First-principles data

We ran r²SCAN+U on WO2 (space group P42/mnm, #136) and found that its color coordinate L* is 50, its redness (a*) is 0.00, its CIELAB yellow-blue coordinate b* is 22 and its C*_ab is 22.